First-principles data

At the LDA level, MgGa [Cmmm, #65] (remark: doubtful) shows an orientationally averaged unscreened plasma frequency of 8.694 eV and a direction-averaged resistivity scaling figure of merit (ρ0λ) of 8.685 10⁻¹⁶ Ω m².